Formula; Space group; Functional; Result
chalcopyrite MgSiP2; -; HSEsol; "cell volume V 327.3 Å³; number of atoms in the cell 16"
Ta2Ru2PtCo3; C2/m; HSE06; "unit cell volume 212.6 Å³; number of atoms in the cell 16"
ordered Ge0.25Si0.75O2; P2/m, #10; PET-OMat-S (machine-learned potential); cell volume V (12 atoms) 101.4 Å³
NiSO4; Cmcm; revPBE; "conventional cell volume (24 atoms) 277.4 Å³; volume per atom 11.56 Å³"
V3Mn15Fe3Si7; R3, #146; r²SCAN; volume of the unit cell (hexagonal axes, Z = 3) 933.2 Å³
Y4AsP2Se; P2/m, #10; rVV10; conventional cell volume (Z = 1) 191.9 Å³
Au4Si; I-42m, #121; r²SCAN+D3(BJ); "unit cell volume 177.1 Å³; number of formula units Z 2"
Sc3Te2S2; R-3m; r²SCAN; cell volume (hexagonal axes, 21 atoms) 501.9 Å³
NiGe2; Pnnm, #58; r²SCAN+rVV10; cell volume (6 atoms) 90.93 Å³
WN2; P-6m2, #187; optB86b-vdW; "cell volume 28.77 Å³; number of formula units Z 1"
body-centered cubic Ti; -; PET-OMat-S (machine-learned potential); "unit cell volume (2 atoms) 34.48 Å³; volume per atom 17.24 Å³"
GaAl3N4; Cm; PET-OMat-S+D3(BJ) (machine-learned potential); "volume of the unit cell 170.9 Å³; number of formula units Z 2"